Calculated properties

Pt3SSe3Te2 (Cm) | PET-OMAD-S (machine-learned potential) | unit cell volume 380.5 Å³ | number of atoms in the cell 18
InBi (P4/nmm) | PET-OMAD-S (machine-learned potential) | unit cell volume 116.1 Å³ | number of formula units Z 2 | volume per atom 29.03 Å³